amorphous Al2O3/La2O3-doped HfO2 (16.7 mol% Al2O3 and 6.8 mol% La2O3)
functional: r2SCAN+rVV10
remark: a learned potential made the glass
mean Born effective charge (BEC) on aluminum atoms: 2.97 e
mean Born effective charge (BEC) on hafnium atoms: 4.79 e
mean Born effective charge (BEC) on lanthanum atoms: 4.23 e
mean Born effective charge (BEC) on oxygen atoms: -2.34 e

amorphous S84As16
functional: r2SCAN+rVV10
remark: a learned potential made the glass
mean Born effective charge (BEC) on arsenic atoms: 1.67 e
mean Born effective charge (BEC) on sulfur atoms: -0.32 e

amorphous Si0.73Al0.27OxNy (N/(N+O) = 0.58)
functional: r2SCAN+rVV10
remark: a learned potential made the glass
mean Born effective charge (BEC) on aluminum atoms: 2.79 e
mean Born effective charge (BEC) on nitrogen atoms: -2.29 e
mean Born effective charge (BEC) on oxygen atoms: -1.95 e
mean Born effective charge (BEC) on silicon atoms: 3.22 e

amorphous Ge38Se33As29
functional: r2SCAN+rVV10
remark: a learned potential made the glass
mean Born effective charge (BEC) on arsenic atoms: -0.32 e
mean Born effective charge (BEC) on germanium atoms: 1.79 e
mean Born effective charge (BEC) on selenium atoms: -1.82 e

amorphous GeO2/Al2O3-doped SiO2 (12.6 mol% GeO2 and 5.3 mol% Al2O3)
functional: r2SCAN+rVV10
remark: a learned potential made the glass
mean Born effective charge (BEC) on aluminum atoms: 2.60 e
mean Born effective charge (BEC) on germanium atoms: 3.07 e
mean Born effective charge (BEC) on oxygen atoms: -1.61 e
mean Born effective charge (BEC) on silicon atoms: 3.20 e

amorphous Zr0.8Mg0.12Sr0.08OxNy (N/(N+O) = 0.17)
functional: r2SCAN+rVV10
remark: a learned potential made the glass
mean Born effective charge (BEC) on magnesium atoms: 2.17 e
mean Born effective charge (BEC) on nitrogen atoms: -3.17 e
mean Born effective charge (BEC) on oxygen atoms: -2.56 e
mean Born effective charge (BEC) on strontium atoms: 2.68 e
mean Born effective charge (BEC) on zirconium atoms: 4.94 e

amorphous Si0.53Mg0.47OxNy (N/(N+O) = 0.43)
functional: r2SCAN+rVV10
remark: a learned potential made the glass
mean Born effective charge (BEC) on magnesium atoms: 2.04 e
mean Born effective charge (BEC) on nitrogen atoms: -2.22 e
mean Born effective charge (BEC) on oxygen atoms: -1.90 e
mean Born effective charge (BEC) on silicon atoms: 3.03 e

amorphous SiO2-CaO (31 mol% CaO, balance SiO2)
functional: r2SCAN+rVV10
remark: a learned potential made the glass
mean Born effective charge (BEC) on calcium atoms: 2.31 e
mean Born effective charge (BEC) on oxygen atoms: -1.71 e
mean Born effective charge (BEC) on silicon atoms: 3.14 e

amorphous Si0.68Mg0.32OxNy (N/(N+O) = 0.48)
functional: r2SCAN+rVV10
remark: a learned potential made the glass
mean Born effective charge (BEC) on magnesium atoms: 2.07 e
mean Born effective charge (BEC) on nitrogen atoms: -2.24 e
mean Born effective charge (BEC) on oxygen atoms: -1.93 e
mean Born effective charge (BEC) on silicon atoms: 3.16 e

amorphous Si58B23P19 oxide
functional: r2SCAN+rVV10
remark: a learned potential made the glass
mean Born effective charge (BEC) on boron atoms: 2.28 e
mean Born effective charge (BEC) on oxygen atoms: -1.55 e
mean Born effective charge (BEC) on phosphorus atoms: 3.37 e
mean Born effective charge (BEC) on silicon atoms: 3.28 e

amorphous Se37As31Ge24Te8
functional: r2SCAN+rVV10
remark: a learned potential made the glass
mean Born effective charge (BEC) on arsenic atoms: 0.43 e
mean Born effective charge (BEC) on germanium atoms: 2.11 e
mean Born effective charge (BEC) on selenium atoms: -1.49 e
mean Born effective charge (BEC) on tellurium atoms: -0.82 e

amorphous HfO2-TiO2-Lu2O3 (33 mol% TiO2 and 13.6 mol% Lu2O3, balance HfO2)
functional: r2SCAN+rVV10
remark: a learned potential made the glass
mean Born effective charge (BEC) on hafnium atoms: 5.10 e
mean Born effective charge (BEC) on lutetium atoms: 3.83 e
mean Born effective charge (BEC) on oxygen atoms: -2.51 e
mean Born effective charge (BEC) on titanium atoms: 4.82 e